| crystal | space group | theory | result |
|---|---|---|---|
| intermetallic TiFeRuAl | F-43m, No. 216 | r2SCAN | unit cell volume (16 atoms) 213.9 Å³; volume per atom 13.37 Å³ |
| tricopper silicide | Imm2, No. 44 | r2SCAN | unit cell volume (8 atoms) 93.36 Å³ |
| silver copper antimonide AgCuSb | F-43m, No. 216 | rSCAN | unit cell volume 233.6 Å³; number of formula units Z 4 |
| lutetium scandium aluminum oxide LuScAl2O6 | P-3m1, No. 164 | MACE-MPA-0 (machine-learned potential) | unit cell volume 109.7 Å³; number of formula units Z 1; volume per atom 10.97 Å³ |
| calcium uranium oxide Ca4U2O9 | C2/c, No. 15 | r2SCAN | unit cell volume (Z = 4) 881.4 Å³ |
| ThRhGa | P-62m | r2SCAN+rVV10 | unit cell volume 180.6 Å³; number of formula units Z 3 |
| yttrium sesquicarbide | I-43d, No. 220 | PBE | unit cell volume 560.4 Å³; number of atoms in the cell 40 |
| zirconium niobium carbide ZrNb2C3 | Immm, No. 71 | r2SCAN | unit cell volume (12 atoms) 141.5 Å³ |
| intermetallic ZrZnGa2 | P4/mmm, No. 123 | r2SCAN | unit cell volume (4 atoms) 66.08 Å³ |
| germanium | C2/m, No. 12 | GFN1-xTB (tight binding) | unit cell volume 402.5 Å³; number of atoms in the cell 16 |
| Th2Se3 | Pnma | r2SCAN | unit cell volume 529.8 Å³; number of atoms in the cell 20; volume per atom 26.49 Å³ |
| Ba3Mg3AsP2H3 | R3, No. 146 | r2SCAN | unit cell volume (hexagonal axes) 782.9 Å³; number of atoms in the cell 36 |
| PtCoNi2Ge2Si2 | Pm, No. 6 | PBEsol | unit cell volume 104.9 Å³; number of formula units Z 1 |
| Pb2STe | C2/m, No. 12 | PBEsol | unit cell volume 465.9 Å³; number of formula units Z 4; volume per atom 29.12 Å³ |
| CsSnBrI2 perovskite | P4/mmm | r2SCAN | unit cell volume 228.3 Å³; number of atoms in the cell 5 |
| Ag3In2GaTe6 | C2 | HSE06 | unit cell volume 792.5 Å³; number of atoms in the cell 24 |
| stishovite (silicon dioxide) | P4_2/mnm, No. 136 | LDA | unit cell volume (Z = 2) 46.32 Å³ |
| zinc dibromide | I4_1/acd, No. 142 | OFR2 | unit cell volume (96 atoms) 2770 Å³; volume per atom 28.85 Å³ |
| intermetallic CuAl | P-6m2, No. 187 | PBE | unit cell volume 27.48 Å³; number of formula units Z 1 |
| ordered Zr0.5Ti0.5O2 | I4_1/a, No. 88 | PBEsol | unit cell volume 254.8 Å³; number of atoms in the cell 24 |
| MnFe5Al4 | Pmmm | r2SCAN | unit cell volume 128.2 Å³; number of atoms in the cell 10; volume per atom 12.82 Å³ |
| potassium copper telluride KCuTe | P6_3/mmc, No. 194 | r2SCAN | unit cell volume (6 atoms) 172.0 Å³ |
| body-centered cubic vanadium | - | RPBE | unit cell volume (2 atoms) 27.77 Å³ |
| chalcopyrite MgSnP2 | - | PBE | unit cell volume (16 atoms) 408.5 Å³ |